Formula	Space group	System	Theory	Remark	Magnetic moment per atom [μB per atom]
NaNi6O12	No. 162	-	r2SCAN	the magnetic order is undecided	0.05
VWSe3Te	No. 156	-	PBEsol+SOC	-	0.14
CuTa16Mo7O48	No. 1	-	r2SCAN+U	the magnetic order is undecided	0.12
Gd2Ge2O7 (gadolinium pyrogermanate)	No. 12	-	r2SCAN	-	0.00
AlSn2NbO6	No. 146	-	r2SCANh	-	0.00
CaNi2(PO4)2	No. 148	-	r2SCAN+U	-	0.00
Gd(TeO3)F	P21/m	-	r2SCAN	-	1.17
Ba2HfO4	No. 139	-	r2SCAN	-	0.00
TiOsFeAl	No. 216	+3.6% biaxial (001) strain at constant perpendicular cell length	OFR2	-	0.22
InSnCrCl6	No. 143	-	LDA	-	0.33
GaAm3O6	No. 36	-	r2SCAN	-	1.80
SrZnNpO5	No. 15	-	r2SCAN+U	-	0.00